Ti4NbCo5 (P4/mmm) | r2SCAN | absorption cross section per particle volume (C_abs/V) for a small sphere immersed in water, 400 to 700 nm 8.0 μm²/μm³ | absorption cross section per particle volume (C_abs/V) for a small sphere immersed in water, 700 to 1350 nm 5.6 μm²/μm³
Ta4Ni3 (P6/mmm) | PBEsol (remark: without LO-TO splitting) | highest Γ-point phonon frequency 333 1/cm
Ta3Co (Pm-3n) | r2SCAN | density of electronic states at εF 0.50 per eV per atom
SrAg2GeSe4 (I222) | r2SCAN+rVV10 | principal EFG component Vzz at the Ge site 1.52 ×10²¹ V/m² | EFG asymmetry parameter η at the Ge site 0.13 | abs(CQ) for Ge 7.22 MHz | highest zero-field quadrupole resonance frequency of the Ge nuclei 1.20 MHz | principal EFG component Vzz at the Se site 29.0 ×10²¹ V/m² | EFG asymmetry parameter η at the Se site 0.58
TiFeRuRh (F-43m) | r2SCAN | site-projected magnetic moment of Fe 3.47 μ_B | site-projected magnetic moment of Ru 0.79 μ_B | site-projected magnetic moment of Rh 0.61 μ_B
Cu2MgSiTe3S (Cm) | r2SCAN+rVV10 | G 24.2 GPa | Young's modulus 64.1 GPa | transverse contraction ratio 0.32 | theoretical density 4.96 g/cm³ | B 60.1 GPa | universal anisotropy factor AU 0.82
Tl2Sc2PaSe6 (C2/m) | HSE06 | calculated smallest valence-to-conduction band separation at the same k-point 1.95 eV
FeInF6 (R-3) | G0W0+BSE (remark: not the ground state) | binding energy of the lowest Q = 0 exciton 3.069 eV | lowest dipole-allowed exciton energy 6.994 eV | refractive index n at 589 nm with electron-hole interaction 1.460
YFe2B2C (I4/mmm) | r2SCAN | V/N 11 Å3/atom
ZnAs2Te (R3m), +1% (0001) biaxial strain | HSE06+D3 | unit-cell edge length a 4.027 Å | cell length c 21.32 Å | theoretical density 5.702 g/cm³ | average nearest-neighbor distance 2.530 Å | min. As–1NN distance 2.462 Å | longest As bond length in the first coordination shell 2.592 Å
AuAsO4 (I-4) | r2SCAN | Frohlich constant for electrons 1.59 | electron polaron stabilization energy 124 meV | Fröhlich polaron coupling constant for holes 2.32 | mean LO phonon frequency ωLO 77 meV
BaPd4In2Sn (R-3m) | r2SCAN | intensity reflection coefficient at 450 nm 43 % | intensity reflection coefficient at 550 nm 50 % | intensity reflection coefficient at 633 nm 63 % | intensity reflection coefficient at 650 nm 66 %